## ZrCuGe₂ [No. 129]
DFT (LDA) results
conventional cell volume (Z = 2): 126.7 Å³

## BaMn₂P₂ [No. 139]
PET-OMat-S (machine-learned potential) results
conventional cell volume (10 atoms): 186.1 Å³

## Tl₂O [No. 166]
DFT-PBE results
conventional cell volume (hexagonal axes, 18 atoms): 455.0 Å³
volume per atom: 25.28 Å³

## HfWTaC₃ [No. 156]
DFT-PBEsol results
conventional cell volume: 66.34 Å³
number of formula units Z: 1

## PtCu₂P₂ [No. 2]
r2SCAN+rVV10 results
conventional cell volume: 1123 Å³
number of formula units Z: 16

## ordered Rb₀.₆Li₀.₄I [No. 71]
DFT (LDA) results
conventional cell volume (20 atoms): 698.1 Å³

## AlInCl₆ [No. 15]
rev-vdW-DF2 results
conventional cell volume: 780.2 Å³
number of formula units Z: 4

## Mg2ZnO3 [Immm]
rigid-ion Morse (force field) results
conventional cell volume (Z = 2): 112.4 Å³

## ordered ZnSn₀.₅Si₀.₅As₀.₅P₁.₅ [No. 1]
MACE-MPA-0 (machine-learned potential) results
conventional cell volume (8 atoms): 176.8 Å³

## InAl4N2As3 [I-4m2]
SevenNet-0 (machine-learned potential) results
remark: doubtful: it relaxed to a cell whose proportions differ from the given one's by over 8%
conventional cell volume: 359.0 Å³
number of formula units Z: 2
volume per atom: 17.95 Å³

## NaTiSe₄ [No. 14]
DFT-HSE06 results
conventional cell volume: 1212 Å³
number of formula units Z: 8

## Ac₂MnPdO₆ [No. 14]
r2SCAN+U results
conventional cell volume: 262.4 Å³
number of formula units Z: 2

## CsLaGeTe₄ [No. 4]
DFT-r2SCAN results
conventional cell volume: 568.3 Å³
number of formula units Z: 2

## Ba₈Fe₃GaS₁₆ [No. 6]
r2SCAN+rVV10 results
conventional cell volume: 717.1 Å³
number of formula units Z: 1

## SbTe₂ [No. 164]
r2SCAN+rVV10 results
conventional cell volume: 95.40 Å³
number of formula units Z: 1

## GdBrCl [No. 186]
r2SCAN+rVV10 results
conventional cell volume (6 atoms): 167.3 Å³
volume per atom: 27.89 Å³